{"compound": "Ca2AuAl", "space_group": "Amm2", "method": "r²SCAN", "resistivity times mean free path along worst axis [×10⁻¹⁶ Ω m²]": 23.1}
{"compound": "MgIrCu", "space_group": "Imma", "method": "r²SCAN", "resistivity times mean free path along worst axis [×10⁻¹⁶ Ω m²]": 17.9, "spin polarisation of current [%]": 21}
{"compound": "Ge2 Si1 Te3 Y6", "space_group": "No. 12", "method": "r2SCAN+rVV10", "resistivity times mean free path along worst axis [×10⁻¹⁶ Ω m²]": 100}
{"compound": "LaYAu3", "space_group": "Cmcm", "method": "r²SCAN", "resistivity times mean free path along worst axis [×10⁻¹⁶ Ω m²]": 25.6}
{"compound": "TaNi2Ru", "space_group": "I4/mmm", "method": "r²SCAN", "resistivity times mean free path along worst axis [×10⁻¹⁶ Ω m²]": 18.1, "spin polarisation of current [%]": 7}
{"compound": "Mg2RuAl", "space_group": "P4mm", "method": "r²SCAN", "resistivity times mean free path along worst axis [×10⁻¹⁶ Ω m²]": 16.4}
{"compound": "Au5 Cu2 La5", "space_group": "No. 12", "method": "r²SCAN", "resistivity times mean free path along worst axis [×10⁻¹⁶ Ω m²]": 33.6}
{"compound": "C1 Ca2 Ge2 Ir2", "space_group": "No. 12", "method": "r²SCAN", "resistivity times mean free path along worst axis [×10⁻¹⁶ Ω m²]": 45.8}